DFT results

Pb6Te5 (lead telluride) in C2/m by HSE06 with spin-orbit coupling => energy gap E_g from HSE06 with spin-orbit interaction 0.00 eV, signed inversion gap at the HSE06 level (positive if normal, negative if inverted) -0.32 eV
SnSe (tin selenide) in R-3m by HSE06 with spin-orbit coupling => energy gap E_g from HSE06 with spin-orbit interaction 0.00 eV, signed inversion gap at the HSE06 level (positive if normal, negative if inverted) 0.00 eV, topological gap (HSE06) 0.00 eV